Compound; Space group; System; Theory; Remark; Result
Ag1 Ca2 O6 Ru1; R3; -; r²SCAN shifted to the HSE06 gap; -; "refractive index in the long-wavelength limit 4.06; optical permittivity ε_opt 16.5; refractive index n (λ = 589 nm) 1.48; zero-frequency electronic birefringence Δn(0) 0.491; birefringence Δn at 589 nm 0.523; energy at which direct absorption first reaches 1 per micrometre 1.11 eV"
O8 Pt4 Sr1; R-3m; on the lattice of SrNi4O8; PBEsol; -; lowest ω_opt(Γ) (< 0 if imaginary) -265.2 1/cm
Ce1 Er2 N4 Y1; P2/m; -; HSE06; 4f moments left out; largest sphere-integrated Ce moment magnitude 0.78 μB
Er2 Ru1 Zn3; R-3m; (10-11) slab; r2SCAN; on (10−11), C next to Er, H to Er and Zn; "kinetic barrier to dissociation of surface-bound CH4 with the r2SCAN meta-GGA 0.85 eV; r2SCAN activation energy for CH4 dissociation from the gas phase 0.603 eV; r2SCAN energy of CH4 fragments coadsorbed on neighboring sites -0.63 eV; ETS(CH4 dissociation, r²SCAN) 0.60 eV"
Fe1 Rh2 V1; P4/mmm; -; r2SCAN; -; "site-resolved magnetic moment (V) -1.34 μB; site-resolved magnetic moment (Fe) 3.18 μB; site-resolved magnetic moment (Rh) 0.42 μB"
Ba1 Cu1 In2 Sn1; I4mm; -; PBEsol+SOC; -; "a-axis plasma energy 5.0 eV; c-axis plasma frequency 3.8 eV"
Hf6 In2 Rh1; P-62m; -; r2SCAN; -; N(E) within ~0.2 eV of EF 0.939 states/eV per atom
Fe1 O4 V1 Zn1; C2/m; -; r²SCAN+U; -; elastic constant C46 16.9 GPa
Co1 Ir2 Zn1; I-4m2; (100) slab, 3.7 Å film; PBEsol+DMFT; -; computed energy band gap 0.00 eV
F6 Hg3 Se2 Zr1; P-3m1; -; r2SCAN; -; "ΔE_hull 0.0 meV/atom; crystal binding energy relative to isolated atoms 3.74 eV per atom; calculated density 6.87 g/cc; ΔHf (incl. SOC) -2.291 eV per atom"
Cr2 O8 Os1 Tl1; Cmmm; 189Os Mössbauer spectrum; r2SCAN; -; Os isomer shift relative to a ¹⁸⁹Ir source -1.09 mm/s
Au3 Ca2 Ga1; R-3m; -; HSE06; without LO-TO splitting; highest-frequency Γ mode without LO–TO splitting 212 1/cm
BaSiO3; R-3m; C on O's site, site 9e at 0.5 0 0; HSE06; further charges may be stable; "(4+/2+) thermodynamic transition level above the valence band edge 1.81 eV; (4+/2+) thermodynamic transition level below the conduction band edge 3.50 eV; (2+/0) thermodynamic transition level above the valence band edge 2.36 eV; (2+/0) thermodynamic transition level below the conduction band edge 2.95 eV; (0/-) thermodynamic transition level above the valence band edge 2.75 eV; (0/-) thermodynamic transition level below the conduction band edge 2.56 eV"
Co1 K2 Ni2 O6; C2/m; -; HSE06; -; computed energy band gap 2.18 eV
Sr4SbAsO; I4mm; Sb vacancy, in the growth that favours it most; r²SCAN+rVV10 with HSE06 band edges; -; "formation energy (charge +2, Fermi level at VBM) -1.21 eV; formation energy (charge +1, Fermi level at VBM) -0.61 eV; formation energy (charge 0, Fermi level at VBM) 1.12 eV"
Co2 Fe1 Ni2 Pt1; Cm; -; PBEsol+DMFT; -; computed energy band gap 0.00 eV